We ran r2SCAN with independent particles and HSE06's gap on alpha-tin monoxide (P4/nmm) and found that its electronic permittivity by independent particles is 6.66, its spread of the onset of absorption between polarisations is 0.09 eV, its limiting solar efficiency of a film 500 nm thick is 0.9 % and its absorption coefficient at 589 nm is 0.00 per μm.

We ran r2SCAN+rVV10 with independent particles and HSE06's gap on rubidium tetrabromopalladate (P4/mmm) and found that its electronic permittivity by independent particles is 3.22, its spread of the onset of absorption between polarisations is 2.36 eV, its limiting solar efficiency of a film 500 nm thick is 1.4 % and its absorption coefficient at 589 nm is 0.00 per μm.

When Si3Cl4F4 (P1) is calculated with r2SCAN+rVV10 with independent particles and HSE06's gap, the electronic permittivity by independent particles is 2.86, the Abbe number is 8.1, the spread of the onset of absorption between polarisations is 2.46 eV, the limiting solar efficiency of a film 500 nm thick is 5.6 % and the absorption coefficient at 589 nm is 0.00 per μm.

We ran r2SCAN+rVV10 with independent particles and HSE06's gap on InGaSe2 (P63mc) and found that its electronic permittivity by independent particles is 7.56, its spread of the onset of absorption between polarisations is 1.03 eV, its limiting solar efficiency of a film 500 nm thick is 25.7 % and its absorption coefficient at 589 nm is 1.97 per μm.

We ran r2SCAN+U with independent particles and HSE06's gap on Li3Mn2O5 (P-1) (gap: HSE06, wavelength: 589, thickness: 500) and found that its electronic permittivity by independent particles is 5.20.

When Rb2CuP (Cmcm) (gap: HSE06, wavelength: 589, thickness: 500) is calculated with r2SCAN+rVV10 with independent particles and HSE06's gap, the electronic permittivity by independent particles is 5.76.

We ran r2SCAN+rVV10 with independent particles and HSE06's gap on LiTl2AgTe2 (P-4m2) (gap: HSE06, wavelength: 589, thickness: 500) and found that its electronic permittivity by independent particles is 10.97.

We ran an independent-particle absorption spectrum (r2SCAN+D3, shifted to HSE06's gap) on CaAlSiH (P-3m1) and found that its electronic permittivity by independent particles is 12.65, its absorption coefficient at 1310 nm is 0.00 per μm, its spread of the onset of absorption between polarisations is 0.00 eV and its calculated height of the onset of absorption above the band gap is 0.47 eV.